Calculated properties

## Sr2AlAsO6 [Fm-3m]
r2SCAN results
unit-cell volume (40 atoms): 429.3 Å³
volume per atom: 10.73 Å³